Calculated properties

crystal	space group	theory	result
Ca3Mn5O12	R3, rhombohedral	r2SCAN	cell volume V (hexagonal axes, Z = 3) 606.0 Å³; volume per atom 10.10 Å³
Mg2CdTi3Ru3Ir3	Imm2, orthorhombic	PBEsol	cell volume V 350.1 Å³; number of atoms in the cell 24
MgGeN2	P3m1, trigonal	PBEsol	cell volume V (Z = 1) 47.88 Å³; volume per atom 11.97 Å³
NbSiO4	I41/amd, tetragonal	r2SCAN	cell volume V 256.3 Å³; number of atoms in the cell 24
NaYbF4	P1, triclinic	r2SCAN	cell volume V (Z = 3) 209.9 Å³
ordered BSe0.5S0.5	P3m1, trigonal	optB86b-vdW	cell volume V (4 atoms) 60.72 Å³
RhSn2	I4/mcm, tetragonal	TM	cell volume V 231.9 Å³; number of formula units Z 4
ordered Sc0.5Ga0.5N	P3m1, trigonal	r2SCAN	cell volume V (4 atoms) 46.80 Å³
AuRhO2	P63/mmc, hexagonal	HSE12s	cell volume V (Z = 2) 99.62 Å³; volume per atom 12.45 Å³
Cu2HgSiSTe2Se	Cm, monoclinic	r2SCAN	cell volume V 391.5 Å³; number of formula units Z 2; volume per atom 24.47 Å³
ZnS	P42/mnm, tetragonal	PBEsol	cell volume V 161.8 Å³; number of atoms in the cell 8
SrMgAg2Si2	P-3m1, trigonal	r2SCAN+rVV10	cell volume V 122.9 Å³; number of formula units Z 1
Zr3FeIr2Ga2Al	Cm, monoclinic	r2SCAN	cell volume V 604.4 Å³; number of atoms in the cell 36; volume per atom 16.79 Å³
BeTe	F-43m	WC	cell volume V 177.0 Å³; number of formula units Z 4
CoCu	Pmmn, orthorhombic	MEAM (force field)	cell volume V (Z = 2) 46.70 Å³
Zn3CdTe4	P-43m	PET-MAD-S 1.6 (machine-learned potential)	cell volume V 240.9 Å³; number of formula units Z 1
WCo3	R-3m, rhombohedral	r2SCAN	cell volume V (hexagonal axes, 36 atoms) 408.8 Å³; volume per atom 11.36 Å³
bcc Sb	-	LDA	cell volume V 50.98 Å³; number of atoms in the cell 2
Ba4CuNiTi2O12	C2/m, monoclinic	r2SCAN	cell volume V 1078 Å³; number of atoms in the cell 80; volume per atom 13.48 Å³
Hg8Zn7NiO16	R-3m	r2SCANh	cell volume V (hexagonal axes) 1279 Å³; number of formula units Z 3; volume per atom 13.32 Å³
SrPtSn	Pnma, orthorhombic	r2SCAN	cell volume V 292.7 Å³; number of formula units Z 4; volume per atom 24.39 Å³
SiGe	Imm2, orthorhombic	PBEsol	cell volume V 179.8 Å³; number of formula units Z 4
WTeO6	P4/mmm, tetragonal	PBEsol	cell volume V (Z = 1) 109.5 Å³; volume per atom 13.69 Å³
MgSnN2	R-3m	revTPSS	cell volume V (hexagonal axes, Z = 3) 183.9 Å³